Calculated properties

monoclinic InGa3N3As in Cm, no. 8; LDA; unit cell volume (16 atoms) 231.4 Å³; volume per atom 14.47 Å³
triclinic Pt5Se3S in P1, no. 1; PBEsol; volume of the conventional unit cell (18 atoms) 321.9 Å³
orthorhombic Sc24GeTe12S23 in Pmm2, no. 25; HSEsol; unit cell volume (60 atoms) 1464 Å³
orthorhombic Rb3Fe2O4 in Fdd2, no. 43; PBE+U; cell volume 1320 Å³; number of atoms in the cell 72
α-quartz SiO2 in P3221; LDA; volume of the unit cell 110.0 Å³; number of formula units Z 3
cubic Ba3SnO5 in P-43m, no. 215; PBEsol; conventional cell volume 181.1 Å³; number of atoms in the cell 9; volume per atom 20.12 Å³
Hf2TiO6 in Pbcn; r2SCAN; unit cell volume 411.8 Å³; number of formula units Z 4
cubic Zn4Se3S in P-43m, no. 215; revPBE; cell volume V 185.5 Å³; number of formula units Z 1